Ir2PtB2 (space group I4/mmm) by r²SCAN -> stiffness matrix element C11 456 GPa, stiffness matrix element C12 129 GPa, stiffness matrix element C13 204 GPa, stiffness matrix element C33 477 GPa, stiffness matrix element C44 129 GPa, stiffness matrix element C66 85.2 GPa